DFT results

compound & symmetry & functional & result \\
\hline
CeOHI & R-3m, No. 166 & HSE06+D3(BJ) & unit-cell volume (hexagonal axes, 24 atoms) 413.6 Å³ \\
ScGaAl2N4 & Cmmm & DFT-PBEsol & unit-cell volume 150.1 Å³; number of formula units Z 2 \\
TeSeO$_{4}$ & Pmc2$_{1}$, No. 26 & SCAN+rVV10 & unit-cell volume 171.6 Å³; number of atoms in the cell 12 \\
Tl$_{3}$Y$_{2}$PuS$_{6}$ & C2/m, No. 12 & r²SCAN+rVV10 & unit-cell volume 627.4 Å³; number of formula units Z 2 \\
InGaAl2N4 & P3m1, #156 & PET-OMat-S (machine-learned potential) & unit-cell volume 97.59 Å³; number of formula units Z 1 \\
Al$_{2}$PAs & P-4m2, No. 115 & DFT-PBEsol & unit-cell volume 173.3 Å³; number of formula units Z 2 \\
BaCaF$_{4}$ & Cmc2$_{1}$, No. 36 & DFT-r2SCAN & unit-cell volume (24 atoms) 422.6 Å³ \\
spinel CdCr2O4 & Fd-3m & DFT-r2SCAN & unit-cell volume 638.4 Å³; number of formula units Z 8 \\
TaWCSi & R3m, No. 160 & PET-OMat-S (machine-learned potential) & unit-cell volume (hexagonal axes) 163.6 Å³; number of atoms in the cell 12 \\
Mn$_{4}$FeAl$_{5}$ & P4/mmm, No. 123 & DFT-PBEsol & unit-cell volume 124.1 Å³; number of formula units Z 1; volume per atom 12.41 Å³ \\
NbTaSi$_{2}$ & P4/mmm, No. 123 & DFT-PBE & unit-cell volume (4 atoms) 68.32 Å³ \\
InOI & Pmmn & rev-vdW-DF2 & unit-cell volume 147.2 Å³; number of formula units Z 2 \\